r2SCAN gives BaSbO2I (Cmcm, #63) a total spin moment per formula unit of 0.00 μB.
LDA gives awaruite (FeNi3) a total spin moment per formula unit of 4.65 μB.
r2SCAN+U gives β-MgMoO4 (C2/m) a total spin moment per formula unit of 0.00 μB.
r2SCAN+rVV10 gives Rb2NaFeCl6 (Fm-3m) a total spin moment per formula unit of 0.00 μB.
r2SCAN gives FeLa2LiO6 (R-3, #148) a total spin moment per formula unit of 0.00 μB.
LDA gives IrRu (Pm-3m, #221) a total spin moment per formula unit of 0.00 μB.
LDA gives NiPt4 (I4/mmm, #139) (remark: doubtful; another spin order may be lower) a total spin moment per formula unit of 0.68 μB.
r2SCAN gives TaB (Fm-3m) a total spin moment per formula unit of 0.00 μB.
HSE06+D3 gives AlSiAs (Pnma, #62) a total spin moment per formula unit of 0.00 μB.
HSE06 predicts that GaAlFe2F10 (C2/m, #12) (remark: another spin order may be lower) has a total spin moment per formula unit of 8.00 μB.
PBEsol gives Pt6CrV (P4/mmm, #123) a total spin moment per formula unit of 3.93 μB.